DFT results

rhombohedral rubidium potassium cadmium phosphide (Rb2K2CdP2) (R-3m) was studied in PBEsol, where its conduction-band effective mass equals 0.26 m_0.
Within r2SCAN, MnCoZn (I4mm) is found to have a Mn 3d contribution to N(E_F) in states per eV per Mn atom of 0.35, a Co 3d contribution to N(E_F) in states per eV per Co atom of 0.55 and a Zn 3d contribution to N(E_F) in states per eV per Zn atom of 0.016.
monoclinic As1 Au2 Ga2 P2 Sb1 (P2) was studied in PBEsol, where its mean atomic volume equals 22.5 Å³ per atom.
pyrite-type platinum diarsenide (T = 600 K) was studied in r2SCAN, where its lattice thermal conductivity equals 13 W/mK, its isotopically pure lattice thermal conductivity equals 13 W/mK, its lattice thermal conductivity κ_L for 100 nm grains equals 7.2 W/mK, its thermal diffusivity of the lattice equals 5.8 mm²/s, its isochoric volumetric heat capacity equals 2.25 MJ/(m³ K) and its heat-capacity-weighted anharmonic linewidth (% of frequency) equals 0.53.
Within r2SCAN, anticotunnite lithia (-0.5% uniaxial deformation along [010]) is found to have a calculated E_g^dir of 6.625 eV.
Within PBEsol, monoclinic calcium lead gallium oxide (CaPbGa2O5) (Cm) is found to have a conduction-band effective mass of 0.35 m_0.
RaSrCu2O4 (P4/mmm) was studied in r2SCAN+U, where its main component V_zz of the EFG tensor at Ra equals -63.2 ×10²¹ V/m², its η_Q(Ra) equals 0.00, its main component V_zz of the EFG tensor at Sr equals -5.74 ×10²¹ V/m², its η_Q(Sr) equals 0.00, its absolute value of eQV_zz/h at the strontium nucleus equals 42.3 MHz and its highest-frequency Sr NQR line equals 7.05 MHz.
Within r2SCAN, rhombohedral cadmium aluminum fluoride (CdAlF6) (R-3) (remark: doubtful) is found to have a mean atomic volume of 12.5 Å³ per atom.
Within r2SCAN+rVV10, Nb2CSe2 (R-3m) is found to have a main component V_zz of the EFG tensor at Nb of -2.49 ×10²¹ V/m², a η_Q(Nb) of 0.00, an absolute value of eQV_zz/h at the niobium nucleus of 19.3 MHz, a highest-frequency Nb NQR line of 3.22 MHz, a main component V_zz of the EFG tensor at C of 0.22 ×10²¹ V/m² and a η_Q(C) of 0.00.
Within PBEsol, trigonal potassium hexafluoropalladate(IV) (P-3m1) is found to have a softest optical mode frequency at q = 0 (negative if unstable) of 52.44 1/cm, a direction-averaged optical dielectric constant of 2.516, a static refractive index n(0) averaged over directions of 1.586 and a double refraction (n_e − n_o) of -0.055.
Within r2SCAN, cubic perovskite cesium lead trifluoride is found to have a number of electrons in occupied 5p states per Cs atom of 5.9, a cesium 5p band centre (filled states only, valence band top at zero) of -8.24 eV, a number of electrons in occupied 6s states per Pb atom of 1.9, a lead 6s band centre (filled states only, valence band top at zero) of -5.85 eV, a number of electrons in occupied 6p states per Pb atom of 0.7 and a lead 6p band centre (filled states only, valence band top at zero) of -4.86 eV.
orthorhombic Ge1 Sc4 Te3 (Cmmm) was studied in r2SCAN, where its ΔE_f equals -1.27 eV atom⁻¹.